Task: estimate the rev-vdW-DF2 result for SnClF3 in I4mm, no. 107.
Answer: unit cell volume (Z = 2) 200.3 Å³ and volume per atom 20.03 Å³

Q: What does DFT-r2SCAN give for Y2NiRh2 in Immm, no. 71?
A: The unit-cell volume (Z = 2) is 188.9 Å³ and the volume per atom is 18.89 Å³.

Task: estimate the DFT-HSE06 result for Cu3Te2 in P-3m1, no. 164.
Answer: unit cell volume (Z = 1) 99.38 Å³

Q: What does MACE-MPA-0 (machine-learned potential) give for Ta2Co8NiGa in P3m1, no. 156?
A: The unit cell volume is 147.3 Å³, the number of formula units Z is 1 and the volume per atom is 12.28 Å³.